First-principles data

Crystal & Space group & Method & Result \\
\hline
V$_2$TaSi$_2$ & P4/mbm & PBEsol+DMFT & Sommerfeld coefficient 13.005 mJ/(mol K²) \\
Ba3Mn2PuO9 & P-3m1 & r2SCAN+U & distance to the convex hull 72 meV atom⁻¹; total DOS at the Fermi energy 0.03 per eV per atom; γ$_{band}$ 0.9 mJ/(mol K²); mass density 7.42 g/cm3; N(E$_F$) including spin-orbit coupling 0.03 per eV per atom \\